Q: What does GGA-PBEsol give for Mn2CuCoSe4 [P-42m] (remark: doubtful)?
A: The volume of the unit cell is 169.1 Å³ and the number of formula units Z is 1.

Q: What does revTPSS give for Ca₂BeN₂ (calcium beryllium nitride) [I4/mmm, No. 139]?
A: The volume of the unit cell is 146.4 Å³ and the number of formula units Z is 2.

Task: estimate the r²SCAN+rVV10 result for Co₃Te₄ (cobalt telluride) [C2/m, No. 12].
Answer: volume of the unit cell (Z = 6) 866.5 Å³ and volume per atom 20.63 Å³

Q: What does SevenNet-l3i5 (machine-learned potential) give for Li₂ZrMoO₄ (lithium zirconium molybdenum oxide) [P6̄m2, No. 187]?
A: The volume of the unit cell (Z = 1) is 85.19 Å³.

Q: What does GGA-PBEsol give for half-Heusler SnRhTa?
A: The volume of the unit cell (12 atoms) is 229.4 Å³.

Q: What does r²SCAN+D3(BJ)-ATM give for In3Al2As5 [I-4m2]?
A: The volume of the unit cell (20 atoms) is 516.5 Å³.

Q: What does MACE-MPA-0 (machine-learned potential) give for PtKS₆I [P312, No. 149]?
A: The volume of the unit cell is 270.0 Å³, the number of atoms in the cell is 9 and the volume per atom is 30.00 Å³.

Task: estimate the r²SCAN result for MnFeAl4 [P4/mmm] (remark: doubtful).
Answer: volume of the unit cell (Z = 1) 79.35 Å³ and volume per atom 13.23 Å³

Q: What does r²SCAN give for Nb₄TiCN₄ [P3m1, No. 156]?
A: The volume of the unit cell (10 atoms) is 107.7 Å³.

Task: estimate the r²SCAN result for Mo16Ni31Rh [Fmm2].
Answer: volume of the unit cell 2323 Å³ and number of atoms in the cell 192

Task: estimate the r²SCAN+U result for SrCoGe2O6 [C2/c].
Answer: volume of the unit cell (Z = 4) 504.4 Å³ and volume per atom 12.61 Å³

Task: estimate the r²SCAN result for Ta3Ni2AlC [Fd-3m].
Answer: volume of the unit cell 1502 Å³, number of atoms in the cell 112 and volume per atom 13.41 Å³

Q: What does HSE give for K4Ca2Cd2BiSb3 [Fmm2]?
A: The volume of the unit cell (48 atoms) is 1703 Å³ and the volume per atom is 35.48 Å³.

Task: estimate the r²SCAN result for Li₂Cs₂GeO₄ [P1̄, No. 2].
Answer: volume of the unit cell 301.3 Å³ and number of atoms in the cell 18

Q: What does r²SCAN give for C5N4 [I-4]?
A: The volume of the unit cell (Z = 2) is 107.3 Å³ and the volume per atom is 5.960 Å³.

Q: What does GGA-PBEsol give for K2PtP2 [Cmcm]?
A: The volume of the unit cell (Z = 4) is 516.1 Å³.

Task: estimate the PET-OMat-S (machine-learned potential) result for intermetallic PdAl [Pnma, No. 62].
Answer: volume of the unit cell (8 atoms) 124.9 Å³

Q: What does r²SCANh give for Zn₂In₂S₅ (zinc indium sulfide) [R3m, No. 160]?
A: The volume of the unit cell (hexagonal axes) is 595.6 Å³, the number of formula units Z is 3 and the volume per atom is 22.06 Å³.

Q: What does r²SCAN+D3(BJ) give for C₇H₄Br₂O [P2₁/m, No. 11]?
A: The volume of the unit cell (28 atoms) is 355.1 Å³.

Task: estimate the r²SCAN result for NbWCr2 [Fm-3m].
Answer: volume of the unit cell 225.5 Å³, number of formula units Z 4 and volume per atom 14.09 Å³

Q: What does PET-OMat-S (machine-learned potential) give for intermetallic CoFe [P6̄m2, No. 187]?
A: The volume of the unit cell is 19.99 Å³, the number of formula units Z is 1 and the volume per atom is 9.993 Å³.

Q: What does GGA-PBEsol give for intermetallic NbW₅Mo [Fmm2, No. 42]?
A: The volume of the unit cell is 443.9 Å³, the number of formula units Z is 4 and the volume per atom is 15.85 Å³.

Task: estimate the GGA-PBEsol result for CsNaZnO₂ (cesium sodium zinc oxide) [C2/c, No. 15].
Answer: volume of the unit cell 327.3 Å³, number of atoms in the cell 20 and volume per atom 16.36 Å³

Q: What does GGA-PBE give for breithauptite (NiSb) [P63/mmc]?
A: The volume of the unit cell (Z = 2) is 71.78 Å³.

Task: estimate the r²SCAN result for VWSi2 [Pmma].
Answer: volume of the unit cell (Z = 14) 768.9 Å³

Q: What does HSE give for Na₃Bi₃ZrS₈ (sodium bismuth zirconium sulfide) [R3̄m, No. 166]?
A: The volume of the unit cell (hexagonal axes, Z = 3) is 1118 Å³.

Q: What does GGA-PBEsol give for CsPd5SbS2 [P4/mmm]?
A: The volume of the unit cell is 174.6 Å³, the number of formula units Z is 1 and the volume per atom is 19.40 Å³.

Task: estimate the r²SCAN+rVV10 result for Ti3Cu [Pm-3m].
Answer: volume of the unit cell (Z = 1) 61.64 Å³

Q: What does PBE+D3(BJ) give for rock-salt InN [Fm-3m]?
A: The volume of the unit cell (Z = 4) is 101.9 Å³.

Task: estimate the r²SCAN result for VNb₃C₃Si [P3m1, No. 156].
Answer: volume of the unit cell 191.8 Å³, number of formula units Z 2 and volume per atom 11.99 Å³

Task: estimate the rVV10 result for Sc3Hf3MnTe2 [P-62m].
Answer: volume of the unit cell (9 atoms) 195.6 Å³ and volume per atom 21.73 Å³

Q: What does r²SCAN give for V₉S₁₁ (vanadium sulfide) [C2/m, No. 12]?
A: The volume of the unit cell (40 atoms) is 715.2 Å³ and the volume per atom is 17.88 Å³.